DFT results

crystal & space group & case & method & remark & net magnetic moment μ [Bohr magnetons per atom] \\
\hline
Zn2MnWO6 & R3 & - & r²SCAN+U & - & 0.00 \\
PaNbVO6 & P-31c & - & r²SCAN+U & - & 0.00 \\
TiFeRuIr & F-43m & - & r²SCAN & - & 1.19 \\
Sr2CuO2Br2 & I4/mmm & - & r²SCAN+rVV10 & - & 0.00 \\
BeAl2GeN4 & I-4 & - & r²SCAN & - & 0.00 \\
SrGd2Sc2O7 & I4/mmm & - & PBE+U & - & 1.17 \\
Cu2Fe3Sb(PO4)6 & P1 & - & r²SCAN+U & - & 0.14 \\
ScRuCo2C & P4/mmm & +1% biaxial strain in the (001) plane & PBEsol+SOC & - & 0.19 \\
Cs2AgCd & R3m & - & r²SCAN & - & 0.00 \\
Mg3MnO4 & Pm-3m & - & r²SCAN+U & - & 0.00 \\
LaYbSe3 & Cmcm & - & r²SCAN+rVV10 & - & 0.00 \\
BaSrFe4Se8 & P4/m & - & LAK & not the ground state & 0.85 \\
Nb4Fe2C & Fd-3m & - & r²SCAN & - & 0.00 \\
Ca4MnNb3N8 & R-3m & - & r²SCAN & - & 0.28 \\
Ti3Co & Pnma & - & r²SCAN & - & 0.09 \\
V5P4 & I4/m & - & r²SCAN & - & 0.00 \\
LaSbTe & P4/nmm & - & r²SCAN & - & 0.00 \\
K2RuCl4F2 & C2/m & - & r²SCAN & - & 0.00 \\
Ce2PuN2Te2 & C2/m & - & r²SCAN & - & 0.86 \\
Mo5Ge3 & P63/mcm & - & GGA-PBE & - & 0.00 \\
Ag2HgGeTe3S & Cm & - & r²SCAN+rVV10 & - & 0.00 \\
C16H20Cu2MgN2O22 & P-1 & - & r²SCAN+rVV10 & - & 0.00 \\
MnCo2Ga5 & R-3m & - & r²SCAN & - & 0.20 \\
CrFeAs2 & Pnnm & - & r²SCAN & - & 1.40 \\